First-principles data

r2SCAN+rVV10 predicts that Ge7As15Se78 glass (remark: a learned potential made the glass) has a harmonic lattice specific heat CV at 100 K of 0.225 J/g·K, a harmonic lattice specific heat CV at 150 K of 0.266 J/g·K, a harmonic lattice specific heat CV at 200 K of 0.287 J/g·K, a harmonic lattice specific heat CV at 250 K of 0.298 J/g·K, a harmonic lattice specific heat CV at 300 K of 0.304 J/g·K and a harmonic lattice specific heat CV at 400 K of 0.311 J/g·K. r2SCAN+rVV10 gives P213 PtAl(111) on P-3m1 SrMg2Sb2(0001) (remark: this method failed a lab check: work of separation) an interface separation energy of 1.88 J/m^2. r2SCAN meta-GGA predicts that Mg14Sc2N3 (P-3m1, trigonal) has a ρ_calc of 2.16 g/cc, an energy relative to the most stable decomposition products of 25 meV atom⁻¹, an E_coh of 3.00 eV per atom and a Fermi-level density of states of 0.26 per eV per atom. r2SCAN meta-GGA gives Al7GaO12 (R-3, rhombohedral) an average linear thermal expansion coefficient at 300 K of 5.7 ppm/°C, a linear thermal expansivity α averaged over the range 300–1000 K of 7.7 ppm/°C, a fully quasi-harmonic thermal expansion coefficient at 300 K of 5.8 ppm/°C, a Grüneisen parameter γ at 300 K of 1.36, a thermal pressure coefficient at 300 K of 4.2 MPa/K and a zero-point volume expansion of 0.92 % of volume.